First-principles data

r2SCAN with HSE06 band edges run on AgIrO₈S₂ in No. 12, O-site C (C_O), crystallographic position 8j, x/a = 0.02, y/b = 0.26, z/c = 0.29 finished: zero phonon line (hole capture at charge -1) = 2.26 eV, relaxation energy (hole capture at charge -1) = 0.66 eV, mean phonon energy (hole capture at charge -1) = 84 meV, classical barrier to nonradiative capture (hole capture at charge -1) = 0.97 eV, emission peak if radiative (hole capture at charge -1) = 1.60 eV, emission width at 300 K (hole capture at charge -1) = 0.58 eV
r2SCAN+rVV10 with HSE06 band edges run on MgSe₂Zn in No. 8, Se antisite on the Zn site (Se_Zn), Wyckoff site 2a, x = 0.75, y = 0, z = 0.25 (remark: further charges may be stable) finished: zero phonon line (hole capture at charge -2) = 1.95 eV, relaxation energy (hole capture at charge -2) = 0.43 eV, mean phonon energy (hole capture at charge -2) = 23 meV, lower bound on the Huang Rhys factor (hole capture at charge -2) = 18.3, classical barrier to nonradiative capture (hole capture at charge -2) = 1.34 eV, emission peak if radiative (hole capture at charge -2) = 1.52 eV
r2SCAN with HSE06 band edges run on Ga₇InO₁₂ in No. 2, In-site Mg (Mg_In) (remark: further charges may be stable) finished: zero phonon line (electron capture at charge 0) = 2.57 eV, relaxation energy (electron capture at charge 0) = 1.12 eV, mean phonon energy (electron capture at charge 0) = 56 meV, lower bound on the Huang Rhys factor (electron capture at charge 0) = 20.1, classical barrier to nonradiative capture (electron capture at charge 0) = 0.47 eV, emission peak if radiative (electron capture at charge 0) = 1.45 eV
r2SCAN with HSE06 band edges run on Na4GeO4 in P-1, N on O's site, site 2i at 0.35 0.85 0.93 finished: zero phonon line (hole capture at charge -1) = 3.17 eV, relaxation energy (hole capture at charge -1) = 1.03 eV, mean phonon energy (hole capture at charge -1) = 57 meV, lower bound on the Huang Rhys factor (hole capture at charge -1) = 18.1, classical barrier to nonradiative capture (hole capture at charge -1) = 1.12 eV, emission peak if radiative (hole capture at charge -1) = 2.15 eV
DD-RSH-CAM run on alpha-quartz SiO2 in P3221, Ga on Si's site (remark: further charges may be stable) finished: zero phonon line (electron capture at charge 0) = 7.20 eV, relaxation energy (electron capture at charge 0) = 1.92 eV, mean phonon energy (electron capture at charge 0) = 84 meV, lower bound on the Huang Rhys factor (electron capture at charge 0) = 23.0, classical barrier to nonradiative capture (electron capture at charge 0) = 3.62 eV, emission peak if radiative (electron capture at charge 0) = 5.28 eV
r2SCAN with HSE06 band edges run on Ag2Al2TeS3 in C2, S vacancy, site 4c at 0.25 0.29 0.7 finished: zero phonon line (hole capture at charge -1) = 2.29 eV, relaxation energy (hole capture at charge -1) = 0.30 eV, mean phonon energy (hole capture at charge -1) = 28 meV, lower bound on the Huang Rhys factor (hole capture at charge -1) = 10.8, classical barrier to nonradiative capture (hole capture at charge -1) = 3.31 eV, emission peak if radiative (hole capture at charge -1) = 1.99 eV
r2SCAN+rVV10 with HSE06 band edges run on C14H11LiO4 in P-1, H vacancy, site 2i at 0.03 0.44 0.92 finished: zero phonon line (hole capture at charge -1) = 4.23 eV, relaxation energy (hole capture at charge -1) = 0.56 eV, mean phonon energy (hole capture at charge -1) = 122 meV, classical barrier to nonradiative capture (hole capture at charge -1) = 6.00 eV, emission peak if radiative (hole capture at charge -1) = 3.67 eV, emission width at 300 K (hole capture at charge -1) = 0.62 eV
r2SCAN+rVV10 with HSE06 band edges run on SSr₃Te₂ in No. 139, native S interstitial (Sᵢ) (remark: further charges may be stable) finished: zero phonon line (hole capture at charge -2) = 1.77 eV, relaxation energy (hole capture at charge -2) = 0.88 eV, mean phonon energy (hole capture at charge -2) = 22 meV, lower bound on the Huang Rhys factor (hole capture at charge -2) = 40.7, classical barrier to nonradiative capture (hole capture at charge -2) = 0.23 eV, emission peak if radiative (hole capture at charge -2) = 0.89 eV
r2SCAN with HSE06 band edges run on Ba₂LaO₆Ta in No. 14, O-site F (F_O), 4e (0.2, 0.0, 0.27) (remark: further charges may be stable) finished: zero phonon line (hole capture at charge 0) = 4.82 eV, relaxation energy (hole capture at charge 0) = 0.69 eV, mean phonon energy (hole capture at charge 0) = 78 meV, lower bound on the Huang Rhys factor (hole capture at charge 0) = 8.9, classical barrier to nonradiative capture (hole capture at charge 0) = 6.14 eV, emission peak if radiative (hole capture at charge 0) = 4.13 eV
r2SCAN+rVV10 with HSE06 band edges run on anti-CdCl2-type Cs₂O in No. 166, native O interstitial (Oᵢ) (remark: further charges may be stable) finished: zero phonon line (hole capture at charge -1) = 1.67 eV, relaxation energy (hole capture at charge -1) = 1.49 eV
r2SCAN with HSE06 band edges run on Cd₃O₄Zn in No. 31, Zn-site Mn (Mn_Zn) (remark: further charges may be stable; Its formation energy is below zero at every Fermi level, so either the crystal takes up this defect in bulk, or a competing phase that would limit it isn't listed) finished: zero phonon line (electron capture at charge +3) = 0.77 eV, relaxation energy (electron capture at charge +3) = 0.49 eV, mean phonon energy (electron capture at charge +3) = 42 meV, lower bound on the Huang Rhys factor (electron capture at charge +3) = 11.8, classical barrier to nonradiative capture (electron capture at charge +3) = 0.04 eV
r2SCAN with HSE06 band edges run on Ba2TiSnO6 in Fm-3m, Sn on Ba's site (remark: further charges may be stable) finished: zero phonon line (electron capture at charge +2) = 2.79 eV, relaxation energy (electron capture at charge +2) = 1.49 eV, mean phonon energy (electron capture at charge +2) = 46 meV, lower bound on the Huang Rhys factor (electron capture at charge +2) = 32.1, emission peak if radiative (electron capture at charge +2) = 1.31 eV
r2SCAN with HSE06 band edges run on K₃O₃SV in No. 11, missing S atom (Va_S) (remark: further charges may be stable) finished: zero phonon line (hole capture at charge 0) = 2.49 eV, relaxation energy (hole capture at charge 0) = 0.68 eV, mean phonon energy (hole capture at charge 0) = 55 meV, emission peak if radiative (hole capture at charge 0) = 1.81 eV
r2SCAN+rVV10 with HSE06 band edges run on hexagonal BN, B-site Si (Si_B) (remark: The perfect crystal gains by a distortion that a defect or a carrier set off in another calculation, so it is probably unstable at 0 K, and these numbers are for the undistorted form) finished: zero phonon line (hole capture at charge 0) = 2.47 eV, relaxation energy (hole capture at charge 0) = 0.81 eV, mean phonon energy (hole capture at charge 0) = 91 meV, lower bound on the Huang Rhys factor (hole capture at charge 0) = 8.9, classical barrier to nonradiative capture (hole capture at charge 0) = 0.86 eV, emission peak if radiative (hole capture at charge 0) = 1.67 eV
r2SCAN with HSE06 band edges run on F₁₃Hf₂Na₅ in No. 12, Hf-site Sc (Sc_Hf) (remark: further charges may be stable) finished: zero phonon line (electron capture at charge 0) = 5.55 eV, relaxation energy (electron capture at charge 0) = 2.75 eV, mean phonon energy (electron capture at charge 0) = 58 meV, lower bound on the Huang Rhys factor (electron capture at charge 0) = 47.5, classical barrier to nonradiative capture (electron capture at charge 0) = 0.71 eV, emission peak if radiative (electron capture at charge 0) = 2.80 eV
r2SCAN with HSE06 band edges run on β-Ga2O3 in C2/m, Ni on Ga's site, site 4i at 0.34 0 0.19 finished: zero phonon line (hole capture at charge -1) = 2.27 eV, relaxation energy (hole capture at charge -1) = 0.86 eV, mean phonon energy (hole capture at charge -1) = 64 meV, lower bound on the Huang Rhys factor (hole capture at charge -1) = 13.3, classical barrier to nonradiative capture (hole capture at charge -1) = 0.58 eV, emission peak if radiative (hole capture at charge -1) = 1.41 eV
r2SCAN with HSE06 band edges run on Ca5Ga2As6 in Pbam, Se on As's site, site 4h at 0.16 0.1 0.5 finished: zero phonon line (hole capture at charge 0) = 0.52 eV, relaxation energy (hole capture at charge 0) = 0.41 eV, mean phonon energy (hole capture at charge 0) = 20 meV, lower bound on the Huang Rhys factor (hole capture at charge 0) = 20.8, classical barrier to nonradiative capture (hole capture at charge 0) = 0.01 eV
HSE06 run on CdP₂Si chalcopyrite, Si antisite on the P site (Si_P) finished: zero phonon line (electron capture at charge 0) = 1.21 eV, relaxation energy (electron capture at charge 0) = 0.24 eV, mean phonon energy (electron capture at charge 0) = 35 meV, lower bound on the Huang Rhys factor (electron capture at charge 0) = 6.8, classical barrier to nonradiative capture (electron capture at charge 0) = 1.01 eV, emission peak if radiative (electron capture at charge 0) = 0.98 eV
r2SCAN with HSE06 band edges run on O₄ScV in No. 63, missing vanadium atom (Va_V) (remark: further charges may be stable) finished: zero phonon line (hole capture at charge -1) = 2.56 eV, relaxation energy (hole capture at charge -1) = 1.47 eV, mean phonon energy (hole capture at charge -1) = 42 meV, lower bound on the Huang Rhys factor (hole capture at charge -1) = 35.0, classical barrier to nonradiative capture (hole capture at charge -1) = 0.20 eV, emission peak if radiative (hole capture at charge -1) = 1.09 eV
r2SCAN+rVV10 with HSE06 band edges run on GaS₃Y in No. 40, Y-site Mg (Mg_Y) finished: zero phonon line (electron capture at charge 0) = 2.14 eV, relaxation energy (electron capture at charge 0) = 0.68 eV, mean phonon energy (electron capture at charge 0) = 28 meV, lower bound on the Huang Rhys factor (electron capture at charge 0) = 23.9, classical barrier to nonradiative capture (electron capture at charge 0) = 0.78 eV, emission peak if radiative (electron capture at charge 0) = 1.46 eV
r2SCAN with HSE06 band edges run on O₈Sr₆Ti in No. 225, O-site Cl (Cl_O), 24e (0.2, 0, 0) (remark: further charges may be stable) finished: zero phonon line (hole capture at charge 0) = 3.68 eV, relaxation energy (hole capture at charge 0) = 1.26 eV, mean phonon energy (hole capture at charge 0) = 59 meV, lower bound on the Huang Rhys factor (hole capture at charge 0) = 21.3, classical barrier to nonradiative capture (hole capture at charge 0) = 1.17 eV, emission peak if radiative (hole capture at charge 0) = 2.42 eV
r2SCAN+rVV10 with HSE06 band edges run on Se₂Si in No. 14, Se-site N (N_Se), 4e (0.42, 0.17, 0.4) (remark: further charges may be stable) finished: zero phonon line (electron capture at charge 0) = 2.26 eV, relaxation energy (electron capture at charge 0) = 0.29 eV, mean phonon energy (electron capture at charge 0) = 37 meV, lower bound on the Huang Rhys factor (electron capture at charge 0) = 7.9, classical barrier to nonradiative capture (electron capture at charge 0) = 3.30 eV, emission peak if radiative (electron capture at charge 0) = 1.97 eV
r2SCAN+rVV10 with HSE06 band edges run on GaSc₃Te₆ in No. 36, Ga antisite on the Te site (Ga_Te), Wyckoff site 4a, x = 0, y = 0.46, z = 0.8 (remark: further charges may be stable) finished: zero phonon line (hole capture at charge 0) = 0.78 eV, relaxation energy (hole capture at charge 0) = 0.38 eV, mean phonon energy (hole capture at charge 0) = 14 meV, lower bound on the Huang Rhys factor (hole capture at charge 0) = 26.6, classical barrier to nonradiative capture (hole capture at charge 0) = 0.11 eV, emission peak if radiative (hole capture at charge 0) = 0.40 eV
r2SCAN+rVV10 with HSE06 band edges run on Al₂GaSb₃ in No. 9, Ga-site Fe (Fe_Ga) finished: zero phonon line (electron capture at charge 0) = 1.02 eV, relaxation energy (electron capture at charge 0) = 0.07 eV, emission peak if radiative (electron capture at charge 0) = 0.95 eV, emission width at 300 K (electron capture at charge 0) = 0.14 eV